HSE06+D3(BJ) gives HfSn2S6 (P-3m1) (on the lattice of HfSn2Se6) a calculated smallest direct gap of 2.503 eV.

r²SCAN+rVV10 with HSE06 band edges gives MgPSe3 on SnSe2 (remark: this method failed a lab check: barrier for holes) a hole barrier from the lower sheet into the upper of 0.117 eV.

r2SCAN meta-GGA gives Rb4Nb2Si8O23 (P-1, #2) a nearest neighbours (Si–O) of 1.58 Å, a nearest neighbours (Nb–O) of 1.76 Å and a nearest neighbours (Rb–O) of 2.92 Å.

r2SCAN meta-GGA gives Ba3Al10GeO20 (C2/m) (at 600 K) a lattice thermal conductivity within one 100 nm grain (a) of 2.4 W/(m K), a lattice thermal conductivity within one 100 nm grain (b) of 2.1 W/(m K) and a lattice thermal conductivity within one 100 nm grain (c) of 2.8 W/(m K).

MACE-MPA-0+D3(BJ) (machine-learned potential) predicts that Cd2Zn3Se3Te2 (R3m, #160) (remark: without LO-TO splitting) has a highest zone-center phonon of 225 cm-1.

r2SCAN meta-GGA gives Gd3AlVS7 (P63, #173) a rms displacement at 298 K (S, c) of 0.086 Å and a rms displacement at 298 K (S, perpendicular to c) of 0.088 Å.

r2SCAN meta-GGA gives NiPd6Sb (C2/m, #12) a formation energy of -0.20 eV/atom.

r2SCAN meta-GGA predicts that Rb2CdCl2Br2 (001) (I4/mmm, #139) (8.4 Å thin film) has a surface energy of 0.09 J/m2.

HSE06, without spin-orbit coupling gives Al32O47 (C2, #5) (wavelength: 193, thickness: 2000, diameter: 50, bias: 3, gap: HSE06, bands: semilocal, electron mobility: 219, hole mobility: 1.7) (remark: with an input set by hand) a calculated band gap in the photodiode of 4.84 eV.

r2SCAN meta-GGA predicts that PbY2ZrO6 (R3, #146) has a magnetic moment of 0.00 μB/atom.

AM05 predicts that Sc2NiAs (Amm2) has a density of states within about 0.2 eV of the Fermi level of 0.699 states/eV per atom and a mean Fermi velocity of 2.559 10⁵ m/s.

r2SCAN meta-GGA predicts that Ba6Mg19Al4 (I4/mmm, #139) (remark: the magnetic order is undecided) has a largest atomic moment of 0.04 μB, a magnetisation of 0.01 T and a size of the spin polarisation at Fermi level of 1 %.

DD-RSH-CAM gives KAgC2 (P4/mmm) a calculated band gap of 4.69 eV.

optB88-vdW gives tantalum tetratelluride (TaTe4) (P4/mcc, #124) (under uniaxial strain of +1.6% in the [001] direction) a lowest optical phonon at the zone centre (negative if imaginary) of 32.71 cm⁻¹.

r²SCAN+rVV10 gives Li4Ba2InSb3 (P-4m2, #115) a formation energy of -0.85 eV/atom.

BEEF-vdW gives FePd4Ni4 (I4/mmm, #139) a density of states within about 0.2 eV of the Fermi level of 1.025 states/eV per atom, a spin polarisation near the Fermi level of -71.97 % and a largest spin moment on one atom of 3.143 μB.